First-principles data

DFT (r²SCAN+U) predicts that CaCuPt2O6 in Cmmm (start: r²SCAN+U) has a band gap of the r2SCAN+U starting point for G0W0 of 0.66 eV.